Task: estimate the r2SCAN result for Nb2Ni3Ir3 (Pmmm).
Answer: mean Bader charge (Nb) 1.51 e, mean Bader charge (Ni) -0.13 e and mean Bader charge (Ir) -0.88 e

Q: What does r2SCAN give for KNaRhF<sub>6</sub> (P312, No. 149)?
A: The mean Bader charge (K) is 0.92 e, the mean Bader charge (Na) is 0.91 e, the mean Bader charge (Rh) is 2.02 e and the mean Bader charge (F) is -0.64 e.